DFT results

- monoclinic Cu(NH₃)₂Br(010) slab [C2/c], top layer 2 H, then H₂Br: r2SCAN+rVV10 isotropic part of the surface stress tensor (positive for tension) 0.2 N/m
- tetragonal HfRh₅P [P4/mmm]: r2SCAN modulus of rigidity (G) 109 GPa, elastic modulus 284 GPa, Poisson's ratio ν 0.30, density 11.8 g/cm3, bulk modulus of elasticity 241 GPa, universal anisotropic index 0.33
- monoclinic AgAuP₃ [C2/m], electrons in the conduction band: HSE06 with spin–orbit coupling Seebeck coefficient (1e+18 cm⁻³ doping, 900 K) -286 uV/K, Seebeck coefficient (1e+19 cm⁻³ doping, 900 K) -297 uV/K, Seebeck coefficient (1e+20 cm⁻³ doping, 900 K) -140 uV/K
- rhombohedral Sr₂TeI₂ [R3̄m]: PBEsol+D3(BJ) volume per atom 38.3 A^3/atom
- tetragonal ordered Cs₀.₅Rb₀.₅CdP [P4mm], (001) plane strained biaxially by +0.8%: PET-MAD-S 1.6+D3(BJ) (machine-learned potential) wavenumber of the lowest-lying optical phonon at the Brillouin zone centre (negative if imaginary) 65.61 cm⁻¹
- HfZr3O8 [P1]: LDA electron band mass 1.45 m0
- CdIn2SiAs4 [I-42m]: r2SCAN Fröhlich coupling constant α_h 0.24, dimensionless Fröhlich coupling strength for conduction electrons 0.082
- orthorhombic Ba₄SrAu₂ [Ima2]: r2SCAN magnetization M 0.07 Bohr magnetons per atom
- 2H-copper scandium oxide [P6₃/mmc]: r2SCAN+U formation energy from the elements -2.68 eV/atom
- orthorhombic ScHf₂Fe [Cmcm]: r2SCAN with spin–orbit coupling MAE per unit volume 2.46 MJ/m³, MCA energy 1.2 meV per magnetic atom
- YFe2B2 [I4/mmm]: r2SCAN unscreened intraband plasma energy 3.48 eV, lowest bare plasma energy over all polarisations 3.35 eV, lowest-energy plasmon 15.32 eV, total solar absorptance of an opaque surface 47 %, VLT (10 nm film) 25 %, hyperbolic window width 0.00 eV
- tetragonal Bi₄Po₂O₉Br₂ [P4mm]: r2SCAN+rVV10 conduction-band effective mass parallel to the ab plane 0.27 m0, c-axis electron effective mass 0.22 m0
- hexagonal ordered GaTe₀.₅S₀.₅ [P6₃mc], under 2 GPa: HSE06+D3 lattice parameter a 3.798 Å, lattice constant c 15.85 Å, density 5.015 g/cm3, ⟨d_NN⟩ 2.450 Å, smallest first-neighbour distance of sulfur 2.395 Å, first-shell S bond distance (max.) 2.395 Å
- wurtzite indium bismuthide: r2SCAN+rVV10 CIELAB lightness L* 76, CIELAB a* 1, CIE b* -5, C*_ab 5
- BaHfSi3O9 [P-6c2], Si vacancy, in the growth that favours it most: r2SCAN with HSE06 band edges energy of formation for net charge +2 with the electron chemical potential at the VBM 3.58 eV, energy of formation for net charge +1 with the electron chemical potential at the VBM 4.75 eV, energy of formation for net charge 0 with the electron chemical potential at the VBM 6.23 eV, energy of formation for net charge -1 with the electron chemical potential at the VBM 8.86 eV, energy of formation for net charge -2 with the electron chemical potential at the VBM 11.85 eV, energy of formation for net charge -3 with the electron chemical potential at the VBM 15.29 eV
- tetragonal Zr₃ScIn₂Al₂ [I4mm]: r2SCAN average DOS within approximately ±0.4 eV of the Fermi level 0.697 states/eV per atom, highest zone-center phonon frequency of the computed cell 316.2 cm⁻¹, formation energy referenced to the P4/mmm phases of Zr₂InAl and Sc₂InAl 12.50 meV per atom